Simulation summary

With DFT-r2SCAN, we obtain for the (0001) surface of LiTbCu2P2 (P-3m1) an adsorption energy of whole NH3 in r2SCAN of -0.71 eV. Calculations on a (121)-oriented surface of Y₄NiTe₃ (P2/c, No. 13) with DFT-r2SCAN yield an adsorption energy of whole NH3 in r2SCAN of -1.10 eV.